compound  space group  functional  volume of the conventional unit cell (Z = 2) [Å³]
Cu₄Zr₃Ge₄  Immm, orthorhombic  PBEsol  338.6